Computed values

Task: estimate the r2SCAN+rVV10 result for PrCuIn (space group P-62m).
Answer: hyperbolic bandwidth 0.00 eV, chroma 5, lightness in CIE L*a*b* colour space 78.2, colour coordinate a* -3, CIELAB yellow-blue coordinate b* 4 and lowest of the three principal plasma energies 2.31 eV

Task: estimate the r²SCAN result for Lu2CoAl3 (space group P6_3/mmc).
Answer: hyperbolic bandwidth 0.00 eV, chroma 3, lightness in CIE L*a*b* colour space 79, colour coordinate a* -2, CIELAB yellow-blue coordinate b* 3 and lowest of the three principal plasma energies 2.35 eV

Task: estimate the r²SCAN result for BaPd4Ag8 (space group I4/mmm).
Answer: hyperbolic bandwidth 0.00 eV, chroma 5, lightness in CIE L*a*b* colour space 77, colour coordinate a* 3, CIELAB yellow-blue coordinate b* 4 and lowest of the three principal plasma energies 4.66 eV

Q: What does r²SCAN give for Li6Sr5 (space group Cmmm)?
A: The hyperbolic bandwidth is 0.00 eV, the chroma is 4, the lightness in CIE L*a*b* colour space is 94, the colour coordinate a* is 0.00, the CIELAB yellow-blue coordinate b* is 4 and the lowest of the three principal plasma energies is 3.52 eV.